Simulation summary

Formula & Space group & Case & observed & Method & Remark & Result \\
\hline
Ca₃Ag₂Si₄O₁₄ & C2/c, No. 15 & - & - & DFT (r2SCAN) & - & mean Bader basin volume (Ag) 13.5 Å³; mean Bader basin volume (Ca) 12.6 Å³; mean Bader basin volume (Si) 2.8 Å³; mean Bader basin volume (O) 15.2 Å³ \\
rhombohedral CdCN₂(011̄2) on a cubic BaF₂(110) substrate & - & - & - & r2SCAN+rVV10 with HSE06 band edges & - & valence offset (film less substrate) 3.42 eV; conduction offset (film less substrate) -1.82 eV \\
Sn4GeTe5 & I4/mmm & - & - & PET-OMAD-S (machine-learned potential) & without LO-TO splitting & highest zone-center phonon 118 cm⁻¹ \\
ThSe₂Cl₂ & C2/m, No. 12 & - & - & rVV10 & doubtful & hole mass (harmonic mean over directions) 1.010 m_e \\
K2NaFeO3 & Cmme & (101) surface, ending in KFe over 2 O & - & r2SCAN+U & - & filled surface states above valence top 0.36 eV; empty surface states below conduction bottom 1.38 eV; tensile surface stress averaged over directions 0.2 N/m \\
Sn₂AsSe & R3̄m, No. 166 & - & - & DFT-PBEsol & - & bulk modulus 64 GPa \\
Ba2BiInS5 & Cmc21 & - & density 5.118 g/cm³ (single crystal, 293 K, X-ray density, single-crystal X-ray diffraction) & r2SCAN+rVV10 & - & energy above hull 0.0 meV/atom; cohesive energy 4.30 eV/atom; density 5.15 g/cm³; formation energy with spin-orbit coupling -1.479 eV/atom \\
K2Cd3Ge2S8 & C2 & - & - & r2SCAN+rVV10 & - & electron mass (at 14° from [101]) 0.25 m_e; electron mass (at 13° from [10−1]) 0.31 m_e; electron mass (along b) 0.42 m_e \\
TiMnRhGe & F4̄3m, No. 216 & - & - & optB88-vdW & - & lowest optical phonon at the zone centre (negative if imaginary) 205.0 cm⁻¹ \\
ordered Ga₀.₈₇₅Al₀.₁₂₅As & F4̄3m, No. 216 & at 300 kelvin & - & DFT (r2SCAN) & - & cubic forces at classical thermal displacements percent of harmonic 16; four phonon percent of heat carrying phonons scattering 9 \\
C12H15ClO3S & C2 & - & - & r2SCAN+rVV10 & - & distance to the next valence band 0.10 eV \\
tetragonal Bi₂O₂Te(103)/cubic TiNiSn(110) interface & - & - & - & r2SCAN+rVV10 & - & work of separation 1.94 J/m²; shortest distance across 1.82 Å; interface dipole -0.19 eV \\
WCrNiIr & Pmmm, No. 47 & - & - & DFT (r2SCAN) & - & electrons per atom (filled shells, W 5d) 4.9; band centre from the Fermi level (filled shells, W 5d) -3.39 eV; electrons per atom (filled shells, Cr 3d) 5.1; band centre from the Fermi level (filled shells, Cr 3d) -2.21 eV; electrons per atom (filled shells, Ni 3d) 8.7; band centre from the Fermi level (filled shells, Ni 3d) -2.45 eV \\
Ca3AsN & Pm-3m & (100) surface, ending in half a plane of Ca2N over CaAs & - & DFT (r2SCAN) & - & surface energy 1.1 J/m² \\
C12H20CuN10O6 & P-1 & - & - & r2SCAN+rVV10 & - & electron density of states mass 18 m_e; effective density of conduction states at 300 K 2e+21 per cm³; distance to the next conduction band of its spin 1.15 eV; distance to the conduction bottom of the other spin 1.16 eV; hole mass 19 m_e; hole density of states mass 8.9 m_e \\
K₂NaAs & P6₃/mmc, No. 194 & - & - & r2SCAN+rVV10 & - & energy above hull 0.0 meV/atom; cohesive energy 2.03 eV/atom; density 2.31 g/cm³ \\
SrIn2Se2S2 & Cccm & at 300 K & - & r2SCAN+rVV10 & - & lattice thermal conductivity within one 100 nm grain (a) 2.3 W/(m K); lattice thermal conductivity within one 100 nm grain (b) 1.2 W/(m K); lattice thermal conductivity within one 100 nm grain (c) 1.1 W/(m K) \\
CeY₃(BO₃)₄ & R32, No. 155 & - & - & r2SCAN+U & - & formation energy -3.4 eV per atom \\
LiLa₂RuO₆ & P2₁/c, No. 14 & - & - & hybrid DFT (HSE06) & - & calculated band gap 2.6 eV \\
TiTa₃O₆ (213̄4) surface & R3̄, No. 148 & top layer TiTa₃O₆, then TiTa₃O₆ & - & r2SCAN+U & - & outer atoms move out from slab middle (Ti) -0.25 Å \\
Ca2V(HPO4)2(PO4)·H2O & C2/c & - & - & r2SCAN+U & - & other spins edge below the valence band top 1.46 eV; other spins edge above the conduction band bottom 1.24 eV \\
Li₃SbS₃ & Pna2₁, No. 33 & - & - & DFT (r2SCAN) & - & electron effective mass 0.74 electron masses \\
Na₂HgF₄ & I4₁/amd, No. 141 & - & - & r2SCAN shifted to the HSE06 gap & - & refractive index at 589 nm (across c) 1.57; refractive index at 589 nm (along c) 1.52 \\
crystalline CuW on top of a-ZrO₂, with 4.5 interfacial O atoms per nm² & - & - & - & DFT (r2SCAN) & a learned potential made the glass; this method failed its lab check & effective work function 4.372 eV \\